Calculated properties

V5Ir2Pt4 (Pbam) by r²SCAN -> density of states at the Fermi level 0.65 per eV per atom
Ca3Ni2Al7 (R-3m, #166) by r²SCAN -> density of states at the Fermi level 0.49 per eV per atom
eta-Ti3N2 (R-3m, #166) by r²SCAN -> density of states at the Fermi level 0.35 per eV per atom
ZnGe14Si17 (Pm) by r²SCAN -> density of states at the Fermi level 0.13 per eV per atom
BaCu4Si2 (Cmmm, #65) by r²SCAN -> density of states at the Fermi level 0.39 per eV per atom
AgCu2PdF8 (C2/m, #12) by r²SCAN+U -> density of states at the Fermi level 0.24 per eV per atom
Zr5Fe2Pd (I4/mcm, #140) by r²SCAN -> density of states at the Fermi level 0.93 per eV per atom
Y3Cu4Sn2Si2 (Immm) by r²SCAN -> density of states at the Fermi level 0.21 per eV per atom
Hf4PdC3 (R-3m, #166) by r²SCAN -> density of states at the Fermi level 0.37 per eV per atom
Rh4ZnGe2 (P4/mmm, #123) by r²SCAN -> density of states at the Fermi level 0.32 per eV per atom
Sc6TiSe8 (Fm-3m, #225) by r²SCAN -> density of states at the Fermi level 0.40 per eV per atom
LaMgPt (Pnma) by r²SCAN -> density of states at the Fermi level 0.64 per eV per atom
HoNi10Si2 (P4/nmm, #129) by r²SCAN -> density of states at the Fermi level 0.74 per eV per atom
U3Fe4Ge4 (Immm, #71) by r²SCAN -> density of states at the Fermi level 0.88 per eV per atom
LaPtTl (P-62m, #189) by r²SCAN -> density of states at the Fermi level 0.68 per eV per atom
Ca2Ni4Ge3 (Cmce, #64) by r²SCAN -> density of states at the Fermi level 0.54 per eV per atom
BaPd5P3 (Cmcm, #63) by r²SCAN -> density of states at the Fermi level 0.40 per eV per atom
WPt (Pmma) by r²SCAN -> density of states at the Fermi level 0.60 per eV per atom
RuRh5 (P4/mmm, #123) by r²SCAN -> density of states at the Fermi level 1.14 per eV per atom
LaIr2SnGe (P4/nmm, #129) by r²SCAN -> density of states at the Fermi level 0.59 per eV per atom
CaAgGa (C2/m, #12) by r²SCAN -> density of states at the Fermi level 0.38 per eV per atom
Ca2Zn4Ga3Ge (P-4m2) by r²SCAN -> density of states at the Fermi level 0.32 per eV per atom
InSb3 (Cmcm) by r²SCAN+rVV10 -> density of states at the Fermi level 0.39 per eV per atom
TiNi4Ir (F-43m, #216) by r²SCAN -> density of states at the Fermi level 0.72 per eV per atom
Mg2AuZn (P4/mmm, #123) by r²SCAN -> density of states at the Fermi level 0.29 per eV per atom
YPt2Sn (P63/mmc, #194) by r²SCAN -> density of states at the Fermi level 0.44 per eV per atom
Ca2CoRu3Ge4 (P-4m2, #115) by r²SCAN -> density of states at the Fermi level 0.57 per eV per atom
BaAg3Ga (Imma, #74) by r²SCAN -> density of states at the Fermi level 0.37 per eV per atom
Hf4Ta2Ga3C3 (C2/c, #15) by r²SCAN -> density of states at the Fermi level 0.29 per eV per atom
CaIrO3 (P6322) by r²SCAN -> density of states at the Fermi level 0.43 per eV per atom
CaRu4P3 (P4/mmm) by r²SCAN -> density of states at the Fermi level 0.66 per eV per atom
Nb2VMo8 (P1) by r²SCAN -> density of states at the Fermi level 0.50 per eV per atom